Computed values

When InSbS (#12) (T/K = 600) is calculated with r²SCAN+rVV10, the frequency below which heat is carried in 100 nm grains (50%) is 41 cm-1 and the frequency below which heat is carried in 100 nm grains (90%) is 93 cm-1.

When BaAl$_{4}$O$_{7}$ (#62) (T/K = 300) is calculated with r2SCAN, the frequency below which heat is carried in 100 nm grains (50%) is 258 cm-1 and the frequency below which heat is carried in 100 nm grains (90%) is 524 cm-1.

When Ti$_{2}$Ru$_{3}$As$_{2}$ (#160) (T/K = 600) is calculated with r2SCAN, the frequency below which heat is carried in 100 nm grains (50%) is 107 cm-1 and the frequency below which heat is carried in 100 nm grains (90%) is 194 cm-1.

We ran r²SCAN+rVV10 on RbPrTe$_{4}$ (#125) (T/K = 300) and found that its frequency below which heat is carried in 100 nm grains (50%) is 38 cm-1 and its frequency below which heat is carried in 100 nm grains (90%) is 78 cm-1.

We ran r2SCAN on La$_{4}$VOSe$_{6}$ (#186) (T/K = 600) and found that its frequency below which heat is carried in 100 nm grains (50%) is 55 cm-1 and its frequency below which heat is carried in 100 nm grains (90%) is 142 cm-1.

We ran r2SCAN on BaSb$_{2}$O$_{6}$ (#162) (T/K = 300) and found that its frequency below which heat is carried in 100 nm grains (50%) is 87 cm-1 and its frequency below which heat is carried in 100 nm grains (90%) is 293 cm-1.

We ran r²SCAN+rVV10 on Sc$_{2}$Te$_{3}$ (#71) (T/K = 300) and found that its frequency below which heat is carried in 100 nm grains (50%) is 66 cm-1 and its frequency below which heat is carried in 100 nm grains (90%) is 132 cm-1.

We ran r2SCAN on CaBiO$_{3}$ (#146) (T/K = 300) and found that its frequency below which heat is carried in 100 nm grains (50%) is 54 cm-1 and its frequency below which heat is carried in 100 nm grains (90%) is 186 cm-1.

When half-Heusler YPdBi (T/K = 600) is calculated with r2SCAN, the frequency below which heat is carried in 100 nm grains (50%) is 58 cm-1 and the frequency below which heat is carried in 100 nm grains (90%) is 91 cm-1.

We ran r2SCAN on TiMnIrSn (#216) (T/K = 300) and found that its frequency below which heat is carried in 100 nm grains (50%) is 46 cm-1 and its frequency below which heat is carried in 100 nm grains (90%) is 149 cm-1.

We ran r2SCAN on YBi$_{2}$O$_{4}$Cl (#123) (T/K = 600) and found that its frequency below which heat is carried in 100 nm grains (50%) is 73 cm-1 and its frequency below which heat is carried in 100 nm grains (90%) is 340 cm-1.

We ran r²SCAN+rVV10 on In6Se7 (P21/m) (at 300 K) and found that its frequency below which heat is carried in 100 nm grains (50%) is 35 cm-1 and its frequency below which heat is carried in 100 nm grains (90%) is 117 cm-1.